{"formula": "Ni4Co3", "sg": "I4/mmm", "xc": "DFT (r2SCAN)", "reflectance at 450 nm [%]": 67, "reflectance at 550 nm [%]": 64, "reflectance at 633 nm [%]": 65, "reflectance at 650 nm [%]": 66}
{"formula": "Co3ScSi7", "sg": "R-3c", "xc": "DFT (r2SCAN)", "reflectance at 450 nm [%]": 48, "reflectance at 550 nm [%]": 53, "reflectance at 633 nm [%]": 53, "reflectance at 650 nm [%]": 52}
{"formula": "Y5PTe4", "sg": "I4/mmm", "xc": "r2SCAN+rVV10", "reflectance at 450 nm [%]": 25, "reflectance at 550 nm [%]": 20, "reflectance at 633 nm [%]": 22, "reflectance at 650 nm [%]": 25}
{"formula": "Sn3GaCa4", "sg": "Pmm2", "xc": "DFT (r2SCAN)", "reflectance at 450 nm [%]": 47, "reflectance at 550 nm [%]": 47, "reflectance at 633 nm [%]": 42, "reflectance at 650 nm [%]": 42}
{"formula": "La2IrCu2", "sg": "C2/m", "xc": "DFT (r2SCAN)", "reflectance at 450 nm [%]": 50, "reflectance at 550 nm [%]": 50, "reflectance at 633 nm [%]": 53, "reflectance at 650 nm [%]": 53}
{"formula": "Ca2Ag3Zn4", "sg": "Fmmm", "xc": "DFT (r2SCAN)", "reflectance at 450 nm [%]": 75, "reflectance at 550 nm [%]": 79, "reflectance at 633 nm [%]": 81, "reflectance at 650 nm [%]": 81}
{"formula": "GaCuCaSr", "sg": "Amm2", "xc": "DFT (r2SCAN)", "reflectance at 450 nm [%]": 53, "reflectance at 550 nm [%]": 51, "reflectance at 633 nm [%]": 63, "reflectance at 650 nm [%]": 63}
{"formula": "L10 IrMn", "xc": "DFT (r2SCAN)", "reflectance at 450 nm [%]": 69, "reflectance at 550 nm [%]": 64, "reflectance at 633 nm [%]": 61, "reflectance at 650 nm [%]": 61}